Computed values

crystal & space group & method & remark & mixing enthalpy with respect to Amm2 Cs2Pb2Cl5Br and Amm2 Cs2Pb2I5Br [meV/atom] \\
\hline
Pb2Cs2I3Cl2Br & Amm2 & DFT-PBEsol & doubtful: the cell and its end members may not have kept one structure & 8.133 \\